DFT results

## β-cadmium monouranate
DFT-r2SCAN results
surface oxygen vacancy formation energy: 3.77 eV